r²SCAN+U predicts that Fe$_{2}$Cu$_{3}$CaSb$_{2}$O$_{12}$ (space group Pn-3) has a bulk modulus of 203 GPa. r²SCAN gives RhLa$_{4}$O$_{7}$ (space group C2/m) a bulk modulus of 127 GPa. r²SCAN+rVV10 predicts that BaAg2GeSe3S (space group P1) has a bulk modulus of 42 GPa. GGA-PBEsol predicts that Ru$_{2}$Mn (space group Cmcm) has a bulk modulus of 334 GPa. r²SCAN predicts that MgAg$_{6}$F$_{8}$ (space group R-3) has a bulk modulus of 78 GPa. r²SCAN gives bixbyite-type thulium(III) sulfide a bulk modulus of 74 GPa. HSE06+D3 predicts that GaAlS2 (space group P-6m2) has a bulk modulus of 27 GPa. r²SCAN+rVV10 gives ZnMgS$_{2}$ (space group P-4m2) a bulk modulus of 70 GPa. r²SCAN predicts that Ti$_{6}$SiN$_{4}$ (space group Cmcm) has a bulk modulus of 222 GPa. GGA-PBEsol predicts that CdMgSTe (space group R3m) has a bulk modulus of 46 GPa. r²SCAN gives ZnCaO$_{2}$ (space group Pnma) a bulk modulus of 109 GPa. r²SCAN predicts that SnHgAg$_{2}$S$_{4}$ (space group I-42m) has a bulk modulus of 57 GPa. r²SCAN predicts that Ag$_{2}$SeS$_{3}$ (space group Cc) has a bulk modulus of 31 GPa. r²SCAN predicts that TaCa$_{3}$NaO$_{6}$ (space group R-3c) has a bulk modulus of 105 GPa. r²SCAN gives CoZr6N4 (space group Cmcm) a bulk modulus of 200 GPa. r²SCAN predicts that InY$_{3}$O$_{6}$ (space group R-3) has a bulk modulus of 153 GPa.